- Y₂Sc₄InN₇ in C2/m, monoclinic, neutral point defect V_Sc (site 1 of 2), periodic cell with 42 atoms: r2SCAN (remark: doubtful: the moment doesn't fit the electron count, so bands are partly filled on this k-mesh) net spin moment of the cell 2.336 μB, largest spin moment on one atom 0.326 μB
- Li₄NbFe₃O₁₂ in P2, monoclinic, neutral point defect V_Li (site 4 of 4), periodic cell with 40 atoms: PBEsol (remark: not the ground state) net spin moment of the cell 17.07 μB, largest spin moment on one atom 2.115 μB
- SrCrF5 in C2/c, neutral F interstitial, 28-atom cell: r2SCAN+rVV10 net spin moment of the cell 11 μB, largest spin moment on one atom 2.483 μB
- scheelite ScVO₄, point defect Zn_Sc, 1 of 10 replaced: LDA (remark: doubtful) net spin moment of the cell 0.460 μB, largest spin moment on one atom 0.021 μB
- cubic InAs in F4̄3m, cubic, point defect Nb_In, x_Nb = 6.25%: r2SCAN net spin moment of the cell 1.926 μB, largest spin moment on one atom 1.241 μB
- MgHgZnS₃ in P3m1, trigonal, point defect Bi_Hg (site 2 of 2), 1 of 8 replaced: r2SCAN+rVV10 (remark: doubtful) net spin moment of the cell 0.462 μB, largest spin moment on one atom 0.031 μB
- berndtite (SnS₂) in P3̄m1, trigonal, point defect B_Sn, 1 of 9 replaced: LDA net spin moment of the cell 0.998 μB, largest spin moment on one atom 0.266 μB
- NpSi₃ in P4/mmm, tetragonal, point defect Hf_Np, 1 of 8 replaced: HSE06 (remark: doubtful) net spin moment of the cell 3.195 μB
- 2H-AgAlO₂, point defect Fe_Ag, 1 of 8 replaced: PBEsol net spin moment of the cell 3 μB, largest spin moment on one atom 2.739 μB
- chalcopyrite AgAlS₂, point defect Lu_Ag, 1 of 8 replaced: PBEsol (remark: doubtful) net spin moment of the cell 1.082 μB, largest spin moment on one atom 0.169 μB
- LaScBi2O6 in R3, Sn substituting for Bi (site 2 of 2), 1 in 6: r2SCAN net spin moment of the cell 1 μB, largest spin moment on one atom 0.175 μB
- Rb₂CrF₅ in P4/mmm, tetragonal, neutral point defect V_F (5-fold site), periodic cell with 32 atoms: r2SCAN net spin moment of the cell 1 μB, largest spin moment on one atom 3.069 μB
- two-layer pseudowollastonite (CaSiO₃) in C2/c, monoclinic, point defect Ta_Ca (site 2 of 2), 1 of 6 replaced: r2SCAN+D3(BJ) net spin moment of the cell 3 μB, largest spin moment on one atom 1.478 μB
- Be3CdZn2Te6 in P3m1, Br substituting for Te (site 2 of 6), 1 in 24: PBEsol (remark: doubtful: the moment doesn't fit the electron count, so bands are partly filled on this k-mesh) net spin moment of the cell 0.557 μB, largest spin moment on one atom 0.032 μB
- MgMnO2 in P21/m, neutral O interstitial, 32-atom cell: r2SCAN net spin moment of the cell 0.000 μB, largest spin moment on one atom 4.462 μB
- In₂CrAlO₆ in R3, rhombohedral, point defect F_O (site 2 of 2), x_F = 16.7%: AM05 (remark: doubtful: the moment doesn't fit the electron count, so bands are partly filled on this k-mesh) net spin moment of the cell 3.786 μB, largest spin moment on one atom 3.387 μB
- spinel ZnGa₂O₄, point defect Rh_Zn, x_Rh = 25%: PBEsol net spin moment of the cell 3 μB, largest spin moment on one atom 1.865 μB
- MgMoO₄ in Cmcm, orthorhombic, neutral point defect V_Mo, periodic cell with 36 atoms: PBEsol net spin moment of the cell 2 μB, largest spin moment on one atom 0.827 μB
- zincblende ZnTe, point defect Pt_Zn, 1 of 16 replaced: HSE06 (remark: doubtful) net spin moment of the cell 0.250 μB, largest spin moment on one atom 0.081 μB
- TiV2MoO10 in P4, neutral O vacancy (next to 1 Mo and 1 V), 28-atom cell: r2SCAN net spin moment of the cell 2 μB
- wolframite-type ScTaO4 in P2/c, Mo substituting for Ta, 1 in 4: r2SCAN net spin moment of the cell 1 μB
- RhBiS2 in R-3m, Mn substituting for Rh, 25% Mn: HSE06 (remark: doubtful) net spin moment of the cell 3.797 μB
- β-Gd₂Mo₃O₁₂ in P4̄2₁m, tetragonal, point defect N_O (site 3 of 4), 1 of 24 replaced: r2SCAN net spin moment of the cell 29 μB, largest spin moment on one atom 6.750 μB
- SrB2PtO6 in R-3, Ge substituting for B, 7.14% Ge: HISS net spin moment of the cell 1 μB, largest spin moment on one atom 0.217 μB
- WMoS2Se2 in Pmm2, F substituting for S (next to 1 Mo and 2 W), 1 in 8: r2SCAN+rVV10 net spin moment of the cell 1 μB, largest spin moment on one atom 0.696 μB
- double perovskite Ba₂NiOsO₆, point defect N_O, 1 of 24 replaced: HSE06 net spin moment of the cell 15 μB, largest spin moment on one atom 1.781 μB
- Hf2S3Se in P3m1, As substituting for S (site 1 of 3), 1 in 12: r2SCAN+D3(BJ) (remark: doubtful) net spin moment of the cell 0.312 μB, largest spin moment on one atom 0.084 μB
- Cd₈PS₅Te₂ in P4̄2m, tetragonal, well-separated dopants: TM (remark: doubtful) net spin moment of the cell 0.462 μB, largest spin moment on one atom 0.106 μB
- Cu₂HfBr₆ in R3̄, rhombohedral, neutral point defect V_Hf, periodic cell with 36 atoms: LDA net spin moment of the cell 3.994 μB, largest spin moment on one atom 0.303 μB
- Cu2HgSiS2Se2 in C2, V substituting for Si, 1 in 4: LDA (remark: doubtful: the moment doesn't fit the electron count, so bands are partly filled on this k-mesh) net spin moment of the cell 0.778 μB, largest spin moment on one atom 0.793 μB
- NiC₄N₂H₈O₄ in C2/m, monoclinic, point defect Cl_O, 1 of 8 replaced: r2SCAN net spin moment of the cell 5 μB, largest spin moment on one atom 1.674 μB
- Fr₂PtCl₆ in Fm3̄m, cubic, point defect Se_Cl, 1 of 24 replaced: r2SCAN net spin moment of the cell 1 μB, largest spin moment on one atom 0.515 μB